{"compound": "SiPN3", "space_group": "P21", "method": "Boltzmann equation in the hybrid HSE06", "ratio of coherences' conductivity κC to total lattice thermal conductivity at 300 K (Boltzmann equation, HSE06) [%]": 0.11, "max-to-min anisotropy ratio of the phonon thermal conductivity at 300 K from HSE06 BTE calculations": 1.14, "lattice contribution to the thermal conductivity at 300 K, minimized over direction (Boltzmann equation, HSE06 hybrid functional) [W m⁻¹ K⁻¹]": 104.77, "phonon ⟨Γ/ω⟩ at 300 K (HSE06, BTE) [%]": 0.33, "orientation-averaged phonon thermal conductivity at 300 K calculated with the HSE06 hybrid functional [W m⁻¹ K⁻¹]": 112.2}
{"compound": "monoclinic niobium pentoxide (Nb2O5)", "space_group": "C2/m, #12", "method": "Boltzmann equation in the hybrid HSE06", "ratio of coherences' conductivity κC to total lattice thermal conductivity at 300 K (Boltzmann equation, HSE06) [%]": 16.00, "max-to-min anisotropy ratio of the phonon thermal conductivity at 300 K from HSE06 BTE calculations": 2.41, "lattice contribution to the thermal conductivity at 300 K, minimized over direction (Boltzmann equation, HSE06 hybrid functional) [W m⁻¹ K⁻¹]": 1.76, "phonon ⟨Γ/ω⟩ at 300 K (HSE06, BTE) [%]": 6.90, "orientation-averaged phonon thermal conductivity at 300 K calculated with the HSE06 hybrid functional [W m⁻¹ K⁻¹]": 3.4, "measured": "Nb2O5 (amorphous): thermal conductivity = 1.1 W/(m K) (film, 298 K, after heating to 500 C, picosecond thermoreflectance)"}